DFT results

We ran PET-OMAD-S (machine-learned potential) on A15 Ta3Au and found that its ΔE_f is -0.08 eV atom⁻¹.